When La3Mg2Pt2AuIn (space group Amm2) is calculated with r²SCAN, the absorption cross section per unit volume of a small sphere in water from 400 to 700 nm is 21 μm²/μm³ and the absorption cross section per unit volume of a small sphere in water from 700 to 1350 nm is 5.7 μm²/μm³.